Calculated properties

Ru2TiNiAl4 in P4mm | r2SCAN | conventional cell volume 109.3 Å³ | number of atoms in the cell 8 | volume per atom 13.66 Å³
AuRhO2 in P63/mmc | SevenNet-l3i5 (machine-learned potential) | conventional cell volume 106.1 Å³ | number of formula units Z 2 | volume per atom 13.26 Å³
MnFe2Cu2In in Cmc21 | PBE | conventional cell volume 335.8 Å³ | number of formula units Z 4
TaNbW3 in I4mm | r2SCAN | cell volume 166.1 Å³ | number of formula units Z 2
Ba2SrSnO in P4/mmm | PBE0 | unit cell volume 154.1 Å³ | number of formula units Z 1 | volume per atom 30.81 Å³
MnP-type PdSi in Pnma | PBEsol | conventional cell volume 116.5 Å³ | number of formula units Z 4 | volume per atom 14.56 Å³
MgHf3C4 in Pm-3m | WC | conventional cell volume 98.19 Å³ | number of atoms in the cell 8
InGaSSe in R3m | HSE06+D3 | unit cell volume (hexagonal axes, 24 atoms) 620.2 Å³
MnBi in P63/mmc | MACE-MPA-0 (machine-learned potential) | conventional cell volume 90.57 Å³ | number of formula units Z 2 | volume per atom 22.64 Å³
SrYCu10 in Pmmm | r2SCAN | conventional cell volume 181.1 Å³ | number of atoms in the cell 12 | volume per atom 15.09 Å³
CsAcTe2 in R-3m | r2SCAN+rVV10 | cell volume (hexagonal axes, 12 atoms) 548.6 Å³
CdGa2Se4 in R3 | r2SCAN+rVV10 | cell volume V (hexagonal axes, 63 atoms) 1704 Å³
W2RuCo5 in Amm2 | r2SCAN | volume of the unit cell 188.4 Å³ | number of formula units Z 2 | volume per atom 11.78 Å³
In4PAs3 in P3m1 | GFN1-xTB (tight binding) | unit cell volume 221.2 Å³ | number of formula units Z 1
CdWS4 in I41/a | vdW-DF2 (remark: doubtful: it relaxed to a cell whose proportions differ from the given one's by over 8%) | cell volume 687.8 Å³ | number of atoms in the cell 24
MgGa2Te4 in I-4 | r2SCAN | unit cell volume 457.1 Å³ | number of atoms in the cell 14
Y2Co2In in P4/mbm | PBE | unit-cell volume 200.4 Å³ | number of formula units Z 2
Cu3MoO6 in P1 | r2SCAN+U | conventional cell volume 110.2 Å³ | number of atoms in the cell 10
GeMoO5 in Ima2 | r2SCAN | unit cell volume (Z = 4) 387.2 Å³
Cr3C2 in Pnma | HSE06+D3 | volume of the unit cell 177.4 Å³ | number of formula units Z 4
Ga3AlPAs3 in Pm | PET-OMAD-S (machine-learned potential) | cell volume 176.7 Å³ | number of formula units Z 1 | volume per atom 22.08 Å³
C10H14N4O3 in P-1 | HSE06+D3(BJ) | volume of the unit cell 581.8 Å³ | number of atoms in the cell 62
MnTiGeO5 in Pnma | r2SCAN+U | unit cell volume (Z = 4) 396.8 Å³ | volume per atom 12.40 Å³
Hf2ZrTi3N6 in C2/m | HSE06 | cell volume V (Z = 2) 252.6 Å³